First-principles data

compound; symmetry; case; method; result; experimental value
Mn₃B₄; Immm; +1% (010) biaxial strain; PBEsol+DMFT; "maximum long-time d-shell magnetic moment in the paramagnetic phase 1.252 μB; highest instantaneous on-site magnetic moment of the d electrons 2.216 μB; mass enhancement m*/m 3.174"; -
ordered Cs₀.₅Na₂.₅As; Immm; -; DFT (PBEsol); atomic volume 32.3 Å3/atom; -
Ca₅YWO₅NF₆; P1; -; HSE06 hybrid DFT; calculated energy band gap 4.66 eV; -
CaCoP₂O₇; P-1; -; r2SCAN+U; largest sphere-integrated spin magnetisation 2.66 μB; -
C₂₁H₁₅ClO; Cc; -; r2SCAN+rVV10; "Cl quadrupolar coupling magnitude 67.9 MHz; highest NQR transition frequency for Cl 34.0 MHz"; -
pyrite-type ruthenium diselenide; -; geometry: r2SCAN; r2SCAN's gap plus its shift to 300 K, by r2SCAN's harmonic phonons, and in part a learned potential's expansion of a structure that it relaxed and DFT didn't; calculated energy band gap 0.43 eV; optical gap 1.0 eV (pyrite, polycrystal)
Li₄Ni₃Pd₃Nb₂O₁₆; Cm; -; r2SCAN+U; calculated direct band gap 0.88 eV; -
C₇H₅CuN₄S; P2₁/c; -; r2SCAN+rVV10; "stiffness matrix element C44 9.6 GPa; stiffness matrix element C55 2.1 GPa; stiffness matrix element C66 7.7 GPa; stiffness matrix element C15 3.8 GPa; stiffness matrix element C25 1.3 GPa; stiffness matrix element C35 0.2 GPa"; -